Computed values

We ran PBEsol on karrooite (MgTi2O5) (Cmcm) and found that its unit cell volume (Z = 4) is 361.9 Å³.
When hexagonal Sb3Y5 (#193) is calculated with r2SCAN, the unit cell volume (16 atoms) is 442.6 Å³.